Calculations on monoclinic Tl$_3$Mn$_2$CrF$_9$ (space group C2/m) with r2SCAN+U yield an electron effective mass of 0.49 m_e. With HSE06, we obtain for tetragonal AgCuIn$_2$Te$_4$ (space group I$\bar{4}$2m) an electron effective mass of 0.07 m_e. Calculations on monoclinic K$_2$ThSnSe$_2$S$_2$ (space group P2/m) with r2SCAN+D3(BJ)-ATM yield an electron effective mass of 0.82 m_e. Calculations on monoclinic Ca$_2$YbRuO$_6$ (space group P2$_1$/c) with r²SCAN yield an electron effective mass of 15.00 m_e. With r2SCAN+U, we obtain for BaLaCrTiO6 (space group F-43m) an electron effective mass of 0.96 m_e. With r²SCAN, we obtain for CsNbOBr4 (space group C2) an electron effective mass of 4.47 m_e. Calculations on RbCdCl2Br (space group P4/mmm) (+1% uniaxial strain along [001]) with EV93 yield an electron effective mass of 0.26 m_e. With r2SCAN+rVV10, we obtain for tetragonal K$_5$AgO$_2$Te (space group P4/mmm) an electron effective mass of 1.20 m_e. Calculations on K3Au3H4F2 (space group Cm) with r²SCAN yield an electron effective mass of 0.55 m_e. With HSE06, we obtain for monoclinic MgSnZn$_2$O$_4$ (space group Cm) an electron effective mass of 0.60 m_e. With r2SCAN+rVV10, we obtain for Al2GeCl8 (space group C2/m) an electron effective mass of 1.50 m_e. With r2SCAN+rVV10, we obtain for monoclinic (HBr)(HI) (space group Cm) an electron effective mass of 0.59 m_e. Calculations on rock-salt CsF (biaxially strained by +1.5% in the (001) plane) with r²SCAN yield an electron effective mass of 0.42 m_e. Calculations on hexagonal NaCaLuH$_6$ (space group P$\bar{6}$) ((11$\bar{2}$0) in-plane biaxial strain of +1.6%, no out-of-plane cell relaxation) with BEEF-vdW yield an electron effective mass of 1.10 m_e. With mTASK, we obtain for monoclinic LaAlSeS (space group Pm) an electron effective mass of 0.50 m_e. With r2SCAN+rVV10, we obtain for orthorhombic Cs$_4$AuCl$_3$ (space group Cmmm) an electron effective mass of 0.79 m_e. With r²SCAN, we obtain for orthorhombic AuCrSnS3 (space group Cmcm) an electron effective mass of 1.00 m_e. With rVV10, we obtain for monoclinic C$_7$H$_5$BrO$_2$ (space group P2$_1$) an electron effective mass of 4.08 m_e. With r²SCAN, we obtain for half-Heusler TaIrSn an electron effective mass of 0.32 m_e. Calculations on monoclinic CsRb$_3$Ag$_2$As$_2$ (space group Pm) with r2SCAN+rVV10 yield an electron effective mass of 0.40 m_e. Calculations on orthorhombic CdBe$_2$S$_2$Se (space group C222) with r²SCAN yield an electron effective mass of 0.29 m_e. Calculations on orthorhombic NiSeO$_3$ (space group Pnma) (biaxially strained by -3% in the (001) plane) with r²SCAN (remark: not the ground state; doubtful) yield an electron effective mass of 2.26 m_e. Calculations on orthorhombic K$_4$IBrCl$_2$F$_4$ (space group Amm2) with r²SCAN yield an electron effective mass of 1.40 m_e. With r²SCAN, we obtain for orthorhombic Sr$_2$Ca$_2$AsS$_2$Cl (space group Imm2) (remark: doubtful) an electron effective mass of 0.42 m_e.